First-principles data

formula, space group, method, result
Ca2LaSr8, #12, r2SCAN, net magnetic moment μ 0.0 μB/atom
GaMn, #139, r2SCAN, CIELAB lightness L* 79; a* coordinate in CIELAB color space 1; CIE b* 4; CIELAB chroma C* 4
I-42d CuInSe2(110)/F-43m BeTe(110) heterostructure, -, HSE06, valence-band offset (CuInSe2 minus BeTe) -0.19 eV
Al3CoSc3Si2, #189, r2SCAN, ε1 at 633 nm 10; ε2 at 633 nm 24